Within r²SCAN shifted to the HSE06 gap, K2MoAs2O9 (space group P2_1/c) is found to have a direct absorption edge (α = 1 μm⁻¹) of 4.33 eV, a calculated absorption edge offset above Eg of 0.02 eV, a direct absorption edge (α = 10 μm⁻¹) of 4.90 eV, a direct-transition absorption coefficient α(589 nm) of 0.00 per μm and a photovoltaic efficiency limit of a 0.5 μm film from direct optical transitions of 0.0 %.
Within r²SCAN shifted to the HSE06 gap, Sr2La2O5 (space group Cmce) is found to have a direct absorption edge (α = 1 μm⁻¹) of 5.07 eV, a calculated absorption edge offset above Eg of 0.12 eV, a direct absorption edge (α = 10 μm⁻¹) of 5.86 eV, a direct-transition absorption coefficient α(589 nm) of 0.00 per μm and a photovoltaic efficiency limit of a 0.5 μm film from direct optical transitions of 0.0 %.